Simulation summary

formula; space group; theory; theoretical G0W0 band gap [eV]
Ca1 N2 Zr1; R-3m; G0W0 from r²SCAN; 1.49